- ZnAlSe2 [P-3m1, #164], neutral Va_Zn defect, Zn-rich: r2SCAN+rVV10 defect formation energy 0.81 eV